Computed values

- inverse Heusler AlCoFe2: PBEsol phonon-limited resistivity at 300 K along the best direction 12.35 μΩ cm, mean spin polarisation of a current that phonons alone scatter 64 %, size of the mean spin polarisation of a current that phonons alone scatter 64 %, largest spin polarisation along any direction of a current that phonons alone scatter 64 %
- Ru7B3 [P6_3mc, no. 186]: PBEsol phonon-limited resistivity at 300 K along the best direction 106.60 μΩ cm, ratio of the highest to the lowest resistivity by direction 1.47, phonon-limited resistivity at 77 K by Ziman's formula 19.06 μΩ cm, rise of the phonon-limited resistivity with temperature at 300 K 0.376 % per K, Drude lifetime of the electrons at 300 K 4.8 fs, plasma energy in PBEsol 2.74 eV
- Sc5AsS4 [Immm, no. 71]: r2SCAN phonon-limited resistivity at 300 K along the best direction 30.28 μΩ cm
- Y2Rh3Sn5 [Cmc21]: r2SCAN phonon-limited resistivity at 300 K along the best direction 18.69 μΩ cm